Q: What does DFT (r2SCAN) give for Rb3TiF7 [P4/mbm]?
A: The distance to the convex hull is 7 meV atom⁻¹, the cohesive energy is 4.60 eV/atom and the volumetric mass density is 3.74 g/cc.
In the lab, Rb3TiF7 (phase not stated) shows a density of 3.63 g/cm³.

Task: estimate the DFT (r2SCAN) result for hexagonal Ba2Au3Sn6 [P-62m, No. 189].
Answer: CIELAB lightness L* 80, color coordinate a* 2, CIE 1976 b* coordinate -1 and C*ab 2

Q: What does HSE06 + spin-orbit coupling give for the AlGaN (Al content 56.25%)–In0.0625Al0.625Ga0.3125N heterointerface, coherently strained to (0001)-oriented GaN (remark: this method failed a lab check: barrier for holes)?
A: The valence band offset of Al0.5625Ga0.4375N with respect to In0.0625Al0.625Ga0.3125N is 0.070 eV.

Q: What does r²SCAN with HSE06 band edges give for O vacancy in Ba2MgB6O12 [R-3] (site 18f at 0.05 0.22 0.41)?
A: The transition level ε(2+/0) measured from the VBM is 3.05 eV, the transition level ε(2+/0) measured down from the CBM is 4.15 eV, the transition level ε(0/-) measured from the VBM is 5.82 eV, the transition level ε(0/-) measured down from the CBM is 1.38 eV, the transition level ε(-/2-) measured from the VBM is 6.46 eV and the transition level ε(-/2-) measured down from the CBM is 0.73 eV.